Simulation summary

At the r2SCAN+rVV10 level, Sn2ZrO6 (P2_1/c) shows a formation energy from the elements of -2.54 eV atom⁻¹.
At the r²SCAN level, TaGdRa2O6 (Fm-3m) shows a formation energy from the elements of -3.37 eV atom⁻¹.
According to r2SCAN+U+rVV10, MnBr4 (C2/c) has a formation energy from the elements of -0.59 eV atom⁻¹.
At the r2SCAN+U level, Ga2CoO4 (Imma) shows a formation energy from the elements of -1.93 eV atom⁻¹.
At the PBEsol+D3 level, In3Ga4PAs6 (Cm) (remark: doubtful: it includes the strain energy of another functional's geometry) shows a formation energy from the elements of -0.26 eV atom⁻¹.
According to r2SCAN+rVV10, CuCoW2 (Pmm2) has a formation energy from the elements of 0.30 eV atom⁻¹.
At the PET-OMAD-S (machine-learned potential) level, Sn2Si5Ge (Pm) shows a formation energy from the elements of 0.12 eV atom⁻¹.
According to r²SCAN, CoMnB4 (Pmn2_1) has a formation energy from the elements of -0.17 eV atom⁻¹.
According to AM05, CdYCsCl6 (P312) (remark: doubtful: it includes the strain energy of another functional's geometry) has a formation energy from the elements of -1.95 eV atom⁻¹.
At the r2SCAN+rVV10 level, CaOsO4 (I41/a) shows a formation energy from the elements of -1.90 eV atom⁻¹.
At the r2SCAN+D4 level, In4MgAg2Te4Se4 (P-42m) shows a formation energy from the elements of -0.59 eV atom⁻¹.
At the r2SCAN+U+rVV10 level, Ti2NaBr3Cl6 (P6_3/m) (no spin) shows a formation energy from the elements of -1.63 eV atom⁻¹.
At the vdW-DF-C09 level, AuRhLa2 (Amm2) (remark: doubtful: it includes the strain energy of another functional's geometry) shows a formation energy from the elements of -0.72 eV atom⁻¹.
According to OFR2, Mg2Zn3S3Te2 (R3m) (remark: doubtful: it includes the strain energy of another functional's geometry) has a formation energy from the elements of -0.86 eV atom⁻¹.
According to SevenNet-l3i5 (machine-learned potential), Zn2BeS3 (P3m1) has a formation energy from the elements of -0.86 eV atom⁻¹.
According to r2SCAN+rVV10, RhGeSe4 (C2/m) has a formation energy from the elements of -0.38 eV atom⁻¹.
At the r²SCAN level, NbTa3Li4O12 (R3) shows a formation energy from the elements of -2.91 eV atom⁻¹.
At the r2SCAN+rVV10 level, Pu3Br3Cl5 (P-62m) shows a formation energy from the elements of -2.21 eV atom⁻¹.
At the r²SCAN level, PbSn2Si5 (Cmm2) shows a formation energy from the elements of 0.23 eV atom⁻¹.
According to MACE-MPA-0+D3(BJ) (machine-learned potential), Te4O4SeS3 (Cm) has a formation energy from the elements of -0.58 eV atom⁻¹.
At the r2SCAN+rVV10 level, α-Na3SbS4 shows a formation energy from the elements of -0.94 eV atom⁻¹.
According to r²SCAN, Cu2Pt3Ir2 (R3m) (remark: doubtful: it includes the strain energy of another functional's geometry) has a formation energy from the elements of 0.05 eV atom⁻¹.
At the r²SCAN level, PdNb2S5 (C2/m) shows a formation energy from the elements of -1.03 eV atom⁻¹.
According to r²SCAN, In3FeSc4 (P4/mmm) has a formation energy from the elements of -0.43 eV atom⁻¹.
According to vdW-DF-C09, ZnCu2SiS2Te2 (C2) has a formation energy from the elements of -0.33 eV atom⁻¹.
At the r2SCAN+rVV10 level, SnInCdBr5 (C2/c) shows a formation energy from the elements of -0.81 eV atom⁻¹.
At the MACE-MPA-0 (machine-learned potential) level, Al3Cu2Ag (P-3m1) shows a formation energy from the elements of -0.06 eV atom⁻¹.
According to r2SCAN+rVV10, Au2La6ON (P2_1/c) has a formation energy from the elements of -1.33 eV atom⁻¹.
According to SevenNet-0 (machine-learned potential), Cu3Co (P4/nmm) has a formation energy from the elements of 0.05 eV atom⁻¹.
At the r²SCAN level, OsNiNb (P6_3/mmc) shows a formation energy from the elements of -0.30 eV atom⁻¹.
At the r2SCAN+rVV10 level, CHN5O2 (P2_1) shows a formation energy from the elements of 0.11 eV atom⁻¹.
According to SOGGA11, Ga3In4P6Sb (R3m) (remark: doubtful: it includes the strain energy of another functional's geometry) has a formation energy from the elements of -0.18 eV atom⁻¹.